DFT results

## NbS<sub>2</sub>Cl<sub>2</sub> [No. 12]
r2SCAN+rVV10 results
vibrational entropy S<sub>vib</sub> at T = 50 K: 11.0 J/(mol K)
vibrational entropy S<sub>vib</sub> at T = 100 K: 37.0 J/(mol K)
vibrational entropy S<sub>vib</sub> at T = 200 K: 91.0 J/(mol K)
vibrational entropy S<sub>vib</sub> at T = 298 K: 132.0 J/(mol K)
vibrational entropy S<sub>vib</sub> at T = 600 K: 213.0 J/(mol K)
vibrational entropy S<sub>vib</sub> at T = 1000 K: 275.0 J/(mol K)

## SrCuScSe<sub>2</sub>S [No. 63]
r2SCAN results
vibrational entropy S<sub>vib</sub> at T = 50 K: 22.2 J/(mol K)
vibrational entropy S<sub>vib</sub> at T = 100 K: 73.8 J/(mol K)
vibrational entropy S<sub>vib</sub> at T = 200 K: 155.4 J/(mol K)
vibrational entropy S<sub>vib</sub> at T = 298 K: 210.6 J/(mol K)
vibrational entropy S<sub>vib</sub> at T = 600 K: 312.0 J/(mol K)
vibrational entropy S<sub>vib</sub> at T = 1000 K: 387.6 J/(mol K)

## NH<sub>4</sub>FeBr<sub>3</sub> [No. 1]
r2SCAN+U+rVV10 results
vibrational entropy S<sub>vib</sub> at T = 50 K: 40.5 J/(mol K)
vibrational entropy S<sub>vib</sub> at T = 100 K: 101.7 J/(mol K)
vibrational entropy S<sub>vib</sub> at T = 200 K: 188.1 J/(mol K)
vibrational entropy S<sub>vib</sub> at T = 298 K: 244.8 J/(mol K)
vibrational entropy S<sub>vib</sub> at T = 600 K: 351.9 J/(mol K)
vibrational entropy S<sub>vib</sub> at T = 1000 K: 441.0 J/(mol K)

## Zr<sub>5</sub>Sn<sub>3</sub>P [No. 193]
r2SCAN results
vibrational entropy S<sub>vib</sub> at T = 50 K: 26.1 J/(mol K)
vibrational entropy S<sub>vib</sub> at T = 100 K: 98.1 J/(mol K)
vibrational entropy S<sub>vib</sub> at T = 200 K: 218.7 J/(mol K)
vibrational entropy S<sub>vib</sub> at T = 298 K: 299.7 J/(mol K)
vibrational entropy S<sub>vib</sub> at T = 600 K: 451.8 J/(mol K)
vibrational entropy S<sub>vib</sub> at T = 1000 K: 565.2 J/(mol K)

## Pr2O2S [P-3m1]
r2SCAN results
vibrational entropy S<sub>vib</sub> at T = 50 K: 9.0 J/(mol K)
vibrational entropy S<sub>vib</sub> at T = 100 K: 34.5 J/(mol K)
vibrational entropy S<sub>vib</sub> at T = 200 K: 86.0 J/(mol K)
vibrational entropy S<sub>vib</sub> at T = 298 K: 126.5 J/(mol K)
vibrational entropy S<sub>vib</sub> at T = 600 K: 207.0 J/(mol K)
vibrational entropy S<sub>vib</sub> at T = 1000 K: 269.5 J/(mol K)

## Al<sub>2</sub>SeS<sub>2</sub> [No. 109]
r2SCAN+rVV10 results
vibrational entropy S<sub>vib</sub> at T = 50 K: 15.5 J/(mol K)
vibrational entropy S<sub>vib</sub> at T = 100 K: 43.0 J/(mol K)
vibrational entropy S<sub>vib</sub> at T = 200 K: 92.5 J/(mol K)
vibrational entropy S<sub>vib</sub> at T = 298 K: 132.0 J/(mol K)
vibrational entropy S<sub>vib</sub> at T = 600 K: 212.0 J/(mol K)
vibrational entropy S<sub>vib</sub> at T = 1000 K: 274.0 J/(mol K)

## Ba2MoO3F4 [Cc]
r2SCAN results
vibrational entropy S<sub>vib</sub> at T = 50 K: 29 J/(mol K)
vibrational entropy S<sub>vib</sub> at T = 100 K: 88 J/(mol K)
vibrational entropy S<sub>vib</sub> at T = 200 K: 194 J/(mol K)
vibrational entropy S<sub>vib</sub> at T = 298 K: 272 J/(mol K)
vibrational entropy S<sub>vib</sub> at T = 600 K: 429 J/(mol K)
vibrational entropy S<sub>vib</sub> at T = 1000 K: 552 J/(mol K)

## ZnIn<sub>2</sub>Se<sub>4</sub> [No. 111]
r2SCAN+rVV10 results
vibrational entropy S<sub>vib</sub> at T = 50 K: 44.1 J/(mol K)
vibrational entropy S<sub>vib</sub> at T = 100 K: 109.9 J/(mol K)
vibrational entropy S<sub>vib</sub> at T = 200 K: 208.6 J/(mol K)
vibrational entropy S<sub>vib</sub> at T = 298 K: 273.7 J/(mol K)
vibrational entropy S<sub>vib</sub> at T = 600 K: 392.7 J/(mol K)
vibrational entropy S<sub>vib</sub> at T = 1000 K: 481.6 J/(mol K)

## PdF2-type CoF<sub>2</sub>
r2SCAN+U results
vibrational entropy S<sub>vib</sub> at T = 50 K: 3.9 J/(mol K)
vibrational entropy S<sub>vib</sub> at T = 100 K: 16.5 J/(mol K)
vibrational entropy S<sub>vib</sub> at T = 200 K: 45.6 J/(mol K)
vibrational entropy S<sub>vib</sub> at T = 298 K: 69.3 J/(mol K)
vibrational entropy S<sub>vib</sub> at T = 600 K: 117.3 J/(mol K)
vibrational entropy S<sub>vib</sub> at T = 1000 K: 154.5 J/(mol K)
observed: CoF2 (rutile, P42/mnm): standard entropy 19.59 cal/(mol K) (298 K)

## ZnSnAs2 [R3m]
r2SCAN+rVV10 results
vibrational entropy S<sub>vib</sub> at T = 50 K: 22.0 J/(mol K)
vibrational entropy S<sub>vib</sub> at T = 100 K: 56.4 J/(mol K)
vibrational entropy S<sub>vib</sub> at T = 200 K: 110.8 J/(mol K)
vibrational entropy S<sub>vib</sub> at T = 298 K: 147.6 J/(mol K)
vibrational entropy S<sub>vib</sub> at T = 600 K: 215.2 J/(mol K)
vibrational entropy S<sub>vib</sub> at T = 1000 K: 266.0 J/(mol K)
observed: ZnSnAs2 (I-42d): standard entropy 163.7 J/(mol K)

## KNaZnO<sub>2</sub> [No. 15]
r2SCAN results
vibrational entropy S<sub>vib</sub> at T = 50 K: 13.5 J/(mol K)
vibrational entropy S<sub>vib</sub> at T = 100 K: 42.0 J/(mol K)
vibrational entropy S<sub>vib</sub> at T = 200 K: 95.5 J/(mol K)
vibrational entropy S<sub>vib</sub> at T = 298 K: 136.0 J/(mol K)
vibrational entropy S<sub>vib</sub> at T = 600 K: 216.5 J/(mol K)
vibrational entropy S<sub>vib</sub> at T = 1000 K: 279.0 J/(mol K)

## AgCuPS<sub>4</sub> [No. 82]
r2SCAN results
vibrational entropy S<sub>vib</sub> at T = 50 K: 35.0 J/(mol K)
vibrational entropy S<sub>vib</sub> at T = 100 K: 84.0 J/(mol K)
vibrational entropy S<sub>vib</sub> at T = 200 K: 163.8 J/(mol K)
vibrational entropy S<sub>vib</sub> at T = 298 K: 221.9 J/(mol K)
vibrational entropy S<sub>vib</sub> at T = 600 K: 335.3 J/(mol K)
vibrational entropy S<sub>vib</sub> at T = 1000 K: 422.8 J/(mol K)

## Ru<sub>2</sub>TiGe [No. 225]
r2SCAN results
vibrational entropy S<sub>vib</sub> at T = 50 K: 4.4 J/(mol K)
vibrational entropy S<sub>vib</sub> at T = 100 K: 25.6 J/(mol K)
vibrational entropy S<sub>vib</sub> at T = 200 K: 72.8 J/(mol K)
vibrational entropy S<sub>vib</sub> at T = 298 K: 107.6 J/(mol K)
vibrational entropy S<sub>vib</sub> at T = 600 K: 174.0 J/(mol K)
vibrational entropy S<sub>vib</sub> at T = 1000 K: 224.4 J/(mol K)

## CaRuF<sub>6</sub> [No. 149]
r2SCAN results
vibrational entropy S<sub>vib</sub> at T = 50 K: 24.0 J/(mol K)
vibrational entropy S<sub>vib</sub> at T = 100 K: 66.4 J/(mol K)
vibrational entropy S<sub>vib</sub> at T = 200 K: 145.6 J/(mol K)
vibrational entropy S<sub>vib</sub> at T = 298 K: 208.0 J/(mol K)
vibrational entropy S<sub>vib</sub> at T = 600 K: 333.6 J/(mol K)
vibrational entropy S<sub>vib</sub> at T = 1000 K: 432.0 J/(mol K)

## Ti<sub>2</sub>Ga<sub>3</sub> [No. 83]
r2SCAN results
vibrational entropy S<sub>vib</sub> at T = 50 K: 9.0 J/(mol K)
vibrational entropy S<sub>vib</sub> at T = 100 K: 42.0 J/(mol K)
vibrational entropy S<sub>vib</sub> at T = 200 K: 104.5 J/(mol K)
vibrational entropy S<sub>vib</sub> at T = 298 K: 149.0 J/(mol K)
vibrational entropy S<sub>vib</sub> at T = 600 K: 233.0 J/(mol K)
vibrational entropy S<sub>vib</sub> at T = 1000 K: 296.0 J/(mol K)

## stannite-type Cu2HgSnTe4
r2SCAN+rVV10 results
vibrational entropy S<sub>vib</sub> at T = 50 K: 72.8 J/(mol K)
vibrational entropy S<sub>vib</sub> at T = 100 K: 162.4 J/(mol K)
vibrational entropy S<sub>vib</sub> at T = 200 K: 283.2 J/(mol K)
vibrational entropy S<sub>vib</sub> at T = 298 K: 360.0 J/(mol K)
vibrational entropy S<sub>vib</sub> at T = 600 K: 496.8 J/(mol K)
vibrational entropy S<sub>vib</sub> at T = 1000 K: 598.4 J/(mol K)

## ScAgGe [No. 189]
r2SCAN results
vibrational entropy S<sub>vib</sub> at T = 50 K: 10.2 J/(mol K)
vibrational entropy S<sub>vib</sub> at T = 100 K: 35.4 J/(mol K)
vibrational entropy S<sub>vib</sub> at T = 200 K: 76.8 J/(mol K)
vibrational entropy S<sub>vib</sub> at T = 298 K: 104.4 J/(mol K)
vibrational entropy S<sub>vib</sub> at T = 600 K: 155.4 J/(mol K)
vibrational entropy S<sub>vib</sub> at T = 1000 K: 193.2 J/(mol K)

## clinopyroxene CoGeO<sub>3</sub>
r2SCAN+U results
vibrational entropy S<sub>vib</sub> at T = 50 K: 4.0 J/(mol K)
vibrational entropy S<sub>vib</sub> at T = 100 K: 20.0 J/(mol K)
vibrational entropy S<sub>vib</sub> at T = 200 K: 57.5 J/(mol K)
vibrational entropy S<sub>vib</sub> at T = 298 K: 90.5 J/(mol K)
vibrational entropy S<sub>vib</sub> at T = 600 K: 163.5 J/(mol K)
vibrational entropy S<sub>vib</sub> at T = 1000 K: 224.0 J/(mol K)

## SrPt(BO<sub>3</sub>)<sub>2</sub> [No. 148]
r2SCAN results
vibrational entropy S<sub>vib</sub> at T = 50 K: 11 J/(mol K)
vibrational entropy S<sub>vib</sub> at T = 100 K: 41 J/(mol K)
vibrational entropy S<sub>vib</sub> at T = 200 K: 104 J/(mol K)
vibrational entropy S<sub>vib</sub> at T = 298 K: 159 J/(mol K)
vibrational entropy S<sub>vib</sub> at T = 600 K: 289 J/(mol K)
vibrational entropy S<sub>vib</sub> at T = 1000 K: 403 J/(mol K)

## Ca<sub>3</sub>Ru<sub>2</sub>O<sub>7</sub> [No. 36]
r2SCAN results
vibrational entropy S<sub>vib</sub> at T = 50 K: 10 J/(mol K)
vibrational entropy S<sub>vib</sub> at T = 100 K: 49 J/(mol K)
vibrational entropy S<sub>vib</sub> at T = 200 K: 150 J/(mol K)
vibrational entropy S<sub>vib</sub> at T = 298 K: 238 J/(mol K)
vibrational entropy S<sub>vib</sub> at T = 600 K: 424 J/(mol K)
vibrational entropy S<sub>vib</sub> at T = 1000 K: 571 J/(mol K)

## Bi2Ge3Se6 [R3m]
r2SCAN+rVV10 results
vibrational entropy S<sub>vib</sub> at T = 50 K: 85 J/(mol K)
vibrational entropy S<sub>vib</sub> at T = 100 K: 208 J/(mol K)
vibrational entropy S<sub>vib</sub> at T = 200 K: 375 J/(mol K)
vibrational entropy S<sub>vib</sub> at T = 298 K: 480 J/(mol K)
vibrational entropy S<sub>vib</sub> at T = 600 K: 669 J/(mol K)
vibrational entropy S<sub>vib</sub> at T = 1000 K: 808 J/(mol K)

## CaGa<sub>2</sub>Sb<sub>2</sub>O<sub>7</sub> [No. 155]
r2SCAN results
vibrational entropy S<sub>vib</sub> at T = 50 K: 34 J/(mol K)
vibrational entropy S<sub>vib</sub> at T = 100 K: 92 J/(mol K)
vibrational entropy S<sub>vib</sub> at T = 200 K: 199 J/(mol K)
vibrational entropy S<sub>vib</sub> at T = 298 K: 284 J/(mol K)
vibrational entropy S<sub>vib</sub> at T = 600 K: 464 J/(mol K)
vibrational entropy S<sub>vib</sub> at T = 1000 K: 611 J/(mol K)

## tetragonal inverse spinel Mg<sub>2</sub>SnO<sub>4</sub>
r2SCAN results
vibrational entropy S<sub>vib</sub> at T = 50 K: 3.5 J/(mol K)
vibrational entropy S<sub>vib</sub> at T = 100 K: 18.9 J/(mol K)
vibrational entropy S<sub>vib</sub> at T = 200 K: 64.4 J/(mol K)
vibrational entropy S<sub>vib</sub> at T = 298 K: 109.2 J/(mol K)
vibrational entropy S<sub>vib</sub> at T = 600 K: 212.8 J/(mol K)
vibrational entropy S<sub>vib</sub> at T = 1000 K: 297.5 J/(mol K)

## Cu<sub>2</sub>ZnO<sub>4</sub> [No. 141]
r2SCAN results
vibrational entropy S<sub>vib</sub> at T = 50 K: 9.1 J/(mol K)
vibrational entropy S<sub>vib</sub> at T = 100 K: 33.6 J/(mol K)
vibrational entropy S<sub>vib</sub> at T = 200 K: 86.8 J/(mol K)
vibrational entropy S<sub>vib</sub> at T = 298 K: 133.7 J/(mol K)
vibrational entropy S<sub>vib</sub> at T = 600 K: 236.6 J/(mol K)
vibrational entropy S<sub>vib</sub> at T = 1000 K: 321.3 J/(mol K)